First-principles data

We ran PET-OMat-S (machine-learned potential) on Ga₂AlCu₂NiZrSc₂ (space group Amm2, #38) and found that its unit-cell volume is 293.7 Å³ and its number of atoms in the cell is 18.
When PdNb₃ (space group Pm-3n, #223) is calculated with LDA, the unit-cell volume (8 atoms) is 134.3 Å³.
When Ti2TaAl3 (space group Cmmm) is calculated with HISS, the unit-cell volume is 193.0 Å³ and the number of formula units Z is 2.
When BiAlGa (space group P-1, #2) is calculated with r2SCAN, the unit-cell volume is 143.0 Å³ and the number of formula units Z is 2.
We ran PET-OMAD-S (machine-learned potential) on RuTiWTa (space group F-43m, #216) and found that its unit-cell volume is 244.9 Å³ and its number of formula units Z is 4.
When Co₃Fe (space group Pm-3m, #221) is calculated with PBEsol, the unit-cell volume is 42.41 Å³ and the number of atoms in the cell is 4.
We ran r2SCAN on Cr₅PbSe₈ (space group C2/m, #12) and found that its unit-cell volume (Z = 2) is 612.6 Å³ and its volume per atom is 21.88 Å³.
We ran r2SCAN+rVV10 on Cs2Sr2AsP (space group P4mm) and found that its unit-cell volume (6 atoms) is 235.8 Å³.
When VSbO₅ (space group P4/nmm, #129) is calculated with BEEF-vdW, the unit-cell volume (Z = 2) is 212.8 Å³.
We ran PBEsol on Ag2ZnGeSe3S (space group Cm) and found that its unit-cell volume (Z = 2) is 372.9 Å³.
We ran PBEsol on CaAuAl (space group P-62m) and found that its unit-cell volume (Z = 3) is 187.4 Å³.
We ran HSE06 on Ga₂Au₂ScY (space group C2/m, #12) and found that its unit-cell volume is 235.8 Å³ and its number of atoms in the cell is 12.
We ran r2SCAN on zirconium disulphide (ZrS₂) (space group P4₂/nmc, #137) and found that its unit-cell volume is 124.7 Å³ and its number of atoms in the cell is 6.
We ran HSEsol on Li₃Cs₃TeSe₂ (space group Pmmn, #59) and found that its unit-cell volume is 540.7 Å³ and its number of atoms in the cell is 18.
We ran PBE on Ti₃HfSi₄ (space group Pmm2, #25) and found that its unit-cell volume is 123.0 Å³ and its number of formula units Z is 1.
We ran r2SCAN+rVV10 on PtY₂Ge₃ (space group P6/mmm, #191) and found that its unit-cell volume (Z = 2) is 245.4 Å³ and its volume per atom is 20.45 Å³.
When zinkosite (zinc(II) sulfate) is calculated with HSE06, the unit-cell volume (Z = 4) is 280.1 Å³ and the volume per atom is 11.67 Å³.
We ran PBEsol on Cu₂SrSiTe₄ (space group I222, #23) and found that its unit-cell volume (16 atoms) is 441.0 Å³ and its volume per atom is 27.56 Å³.
When MgCdS2 (space group I-42d) is calculated with r2SCANh, the unit-cell volume is 381.9 Å³ and the number of formula units Z is 4.
We ran r2SCANh on TaSbO₄ (space group C2/c, #15) and found that its unit-cell volume is 315.8 Å³ and its number of formula units Z is 4.
We ran r2SCAN+rVV10 on SnHgAg₂Se₄ (space group I-42m, #121) and found that its unit-cell volume is 443.5 Å³ and its number of atoms in the cell is 16.
When NpMg₃Cs₂F₁₂ (space group R-3m, #166) is calculated with r2SCAN, the unit-cell volume (hexagonal axes, 54 atoms) is 887.8 Å³.
When WVNbTi (space group F-43m, #216) is calculated with mBEEF, the unit-cell volume (16 atoms) is 248.5 Å³.
We ran r2SCAN+rVV10 on VPtKO₄ (space group P4₂/mnm, #136) and found that its unit-cell volume is 482.4 Å³ and its number of atoms in the cell is 28.
When BiLaLi₂Se₃S (space group Pm, #6) is calculated with LDA, the unit-cell volume is 182.4 Å³ and the number of atoms in the cell is 8.
When bismuth orthotantalate (BiTaO₄) (space group Cmmm, #65) is calculated with PBEsol, the unit-cell volume is 169.2 Å³ and the number of formula units Z is 2.
We ran PBEsol on lithium digermanate (Li₂Ge₂O₅) (space group Ccc2, #37) and found that its unit-cell volume (36 atoms) is 454.3 Å³.
We ran r2SCAN on Sc₄SbTe₄ (space group C2/m, #12) and found that its unit-cell volume is 504.3 Å³, its number of formula units Z is 2 and its volume per atom is 28.02 Å³.
When Sn₃PtLa₂ (space group Pmm2, #25) is calculated with r2SCAN, the unit-cell volume is 167.6 Å³, the number of formula units Z is 1 and the volume per atom is 27.94 Å³.
When Ga₅Hf₃ (space group Pmmm, #47) is calculated with BLYP, the unit-cell volume (Z = 1) is 151.6 Å³.
We ran r2SCAN on InRbS₂ (space group I4/mcm, #140) and found that its unit-cell volume is 442.6 Å³, its number of formula units Z is 4 and its volume per atom is 27.66 Å³.
When Ca₂TlAsTe₄ (space group P2₁/m, #11) is calculated with r2SCAN, the unit-cell volume (Z = 2) is 516.5 Å³.